Formula  Space group  Method  Result
monoclinic CoRuO<sub>4</sub> (cobalt ruthenium oxide)  #14  r2SCAN+U  electron occupation of the 3d subshell per cobalt atom 6.8; DOS-weighted average of E − E<sub>VBM</sub> over occupied Co 3d states -5.09 eV; electron occupation of the 4d subshell per ruthenium atom 5.6; DOS-weighted average of E − E<sub>VBM</sub> over occupied Ru 4d states -4.45 eV; electron occupation of the 2p subshell per oxygen atom 4.9; DOS-weighted average of E − E<sub>VBM</sub> over occupied O 2p states -3.80 eV
trigonal Ca<sub>2</sub>SeBr<sub>2</sub>  #164  r2SCAN+rVV10  electron occupation of the 4p subshell per selenium atom 5.4; DOS-weighted average of E − E<sub>VBM</sub> over occupied Se 4p states -1.01 eV; electron occupation of the 4p subshell per bromine atom 5.7; DOS-weighted average of E − E<sub>VBM</sub> over occupied Br 4p states -1.89 eV